First-principles data

formula; space group; theory; result
ZrSe5; Cmcm; SevenNet-l3i5+D3(BJ) (machine-learned potential); "unit cell volume (24 atoms) 615.4 Å³; volume per atom 25.64 Å³"
AgCu; Pmma; vdW-DF3-opt1; "unit cell volume (4 atoms) 56.74 Å³; volume per atom 14.18 Å³"
MnAl4Cr3O12; P-1; r²SCAN+U; "unit cell volume 366.8 Å³; number of formula units Z 2"
Pb3HgS4; P4/mmm; r2SCAN; "unit cell volume 203.3 Å³; number of formula units Z 1; volume per atom 25.41 Å³"